According to rSCAN, trigonal Ca₂MgH₆ (P3̄m1, No. 164) has a hole effective mass mh* harmonically averaged over directions of 0.416 m₀.

According to HSE06+D3, triclinic C₁₆H₂₂Br₆F₂N₂Pb (P1̄, No. 2) (remark: doubtful: two programs disagree under rVV10) has a hole effective mass mh* harmonically averaged over directions of 5.157 m₀.

At the WC level, monoclinic Ba₂MnH₇ (Cm, No. 8) shows a hole effective mass mh* harmonically averaged over directions of 5.393 m₀.

According to TPSS, tetragonal NaCdPS₄ (I4̄, No. 82) has a hole effective mass mh* harmonically averaged over directions of 1.735 m₀.

According to vdW-DF3-opt2, rhombohedral RbNaCdSnCl₆ (R3, No. 146) has a hole effective mass mh* harmonically averaged over directions of 1.202 m₀.

At the OFR2 level, tetragonal MgCd₂Hg₂S₅ (I4̄m2, No. 119) shows a hole effective mass mh* harmonically averaged over directions of 0.275 m₀.

At the rVV10 level, monoclinic C₁₅H₇Cl₂N₄O₂ (P2₁/c, No. 14) (P = 1 GPa) (remark: doubtful: the gap is so narrow that the bands may be inverted) shows a hole effective mass mh* harmonically averaged over directions of 0.827 m₀.

According to HISS+SOC, orthorhombic Sr₄SeTe₂S (Cmmm, No. 65) has a hole effective mass mh* harmonically averaged over directions of 0.370 m₀, a shear modulus (VRH average) of 26.52 GPa, a Young's modulus (Voigt–Reuss–Hill average) of 65.37 GPa, a highest zone-center phonon frequency of the computed cell of 177.8 1/cm, an alloy formation enthalpy from the Cmmm parent compounds Sr₄SeTe₃ and Sr₄SeS₃ of 60.59 meV atom⁻¹ and a ν (Hill average) of 0.232.

At the PBEsol level, hafnon (HfSiO₄) (-0.75% uniaxial strain parallel to [110]) shows a hole effective mass mh* harmonically averaged over directions of 2.302 m₀, a strain energy of 0.350 meV atom⁻¹ and an applied uniaxial stress (σ > 0 for tension) of -1.227 GPa.

At the r²SCAN level, monoclinic Mg₂ZrS₄ (C2/m, No. 12) shows a hole effective mass mh* harmonically averaged over directions of 0.483 m₀ and a highest zone-center phonon frequency of the computed cell of 384.9 1/cm.

According to r²SCAN, rhombohedral Cs₄ZnSb₂ (R3̄m, No. 166) has a hole effective mass mh* harmonically averaged over directions of 1.349 m₀.

According to PBEsol, monoclinic KInP₂S₇ (C2, No. 5) (remark: doubtful) has a hole effective mass mh* harmonically averaged over directions of 1.066 m₀.

At the r2SCAN+SOC level, Cs2NaLiZn2Se4 (C222) shows a hole effective mass mh* harmonically averaged over directions of 0.652 m₀.

According to r²SCAN, tetragonal YNbS₄ (I4₁/a, No. 88) (remark: doubtful) has a hole effective mass mh* harmonically averaged over directions of 1.007 m₀.

At the AM05+U level, cubic MgIn₂ZnF₆ (Fm3̄m, No. 225) shows a hole effective mass mh* harmonically averaged over directions of 1.418 m₀.

At the TASK level, orthorhombic Ag₂HgGeS₂Te₂ (Aem2, No. 39) (remark: doubtful) shows a hole effective mass mh* harmonically averaged over directions of 0.852 m₀.

At the vdW-DF-C09 level, rhombohedral Ge₄SF₆ (R3, No. 146) shows a hole effective mass mh* harmonically averaged over directions of 1.105 m₀.

At the PBEsol level, trigonal CdZn₂S₃ (P3m1, No. 156) (under biaxial strain of +1.6% in the (112̄0) plane) shows a hole effective mass mh* harmonically averaged over directions of 0.391 m₀, a strain energy of 3.820 meV atom⁻¹ and an average in-plane normal stress (+ tensile, − compressive) of 1.977 GPa.

At the r²SCAN level, tetragonal SrSnO₃ (under biaxial strain of +3% in the (001) plane) (remark: doubtful) shows a hole effective mass mh* harmonically averaged over directions of 1.678 m₀.

At the r²SCAN level, monoclinic In₂Al₄N₃P₃ (Cm, No. 8) shows a hole effective mass mh* harmonically averaged over directions of 0.519 m₀ and a highest zone-center phonon frequency of the computed cell of 729.1 1/cm.

According to r²SCAN, monoclinic LuTaS₄ (C2/c, No. 15) has a hole effective mass mh* harmonically averaged over directions of 0.421 m₀.

According to TASK, Cu2Sb2O2SSe (P4mm) has a hole effective mass mh* harmonically averaged over directions of 0.433 m₀.

At the r²SCAN level, BaHfP2O8 (P-3m1) (remark: doubtful) shows a hole effective mass mh* harmonically averaged over directions of 2.745 m₀.

At the r²SCAN level, monoclinic Cd₃Zn₂Te₃Se₂ (Cm, No. 8) shows a hole effective mass mh* harmonically averaged over directions of 0.231 m₀, a shear modulus (VRH average) of 18.21 GPa, a Young's modulus (Voigt–Reuss–Hill average) of 48.48 GPa, an alloy formation enthalpy from the Cm parent compounds Cd₃Zn₂Se₅ and Cd₃Zn₂Te₅ of 15.86 meV atom⁻¹, a ν (Hill average) of 0.331 and a polycrystalline P-wave velocity of 3.579 km/s.